Computed values

Within DFT-r2SCAN, CePtCd (P-62m) is found to have a spontaneous magnetization of 0.19 T and a spin polarization P at the Fermi energy of 32 %.